MACE-MPA-0 (machine-learned potential) gives rutile TiO2 a unit cell volume of 64.08 Å³ and a number of atoms in the cell of 6.

PET-OMat-S (machine-learned potential) predicts that HfBi2 in No. 62 has a unit-cell volume of 324.3 Å³ and a number of formula units Z of 4.

r²SCAN+U predicts that BaCo2(AsO4)2 in No. 148 has a unit cell volume (hexagonal axes) of 512.1 Å³ and a number of formula units Z of 3.

r²SCAN+U gives CoThI4Br2 in No. 5 a volume of the conventional unit cell (Z = 2) of 660.6 Å³.

rVV10 predicts that C5H12S4 in No. 82 has a unit cell volume (Z = 2) of 467.7 Å³.

r²SCAN predicts that CuNbO3 in No. 12 has a conventional cell volume (Z = 8) of 550.4 Å³ and a volume per atom of 13.76 Å³.

PBEsol predicts that Mg3Rh2Zn4 in C2/m has a cell volume of 264.7 Å³, a number of formula units Z of 2 and a volume per atom of 14.71 Å³.

r²SCAN0 gives LuMoO4 in P2/c a unit cell volume of 138.2 Å³ and a number of formula units Z of 2.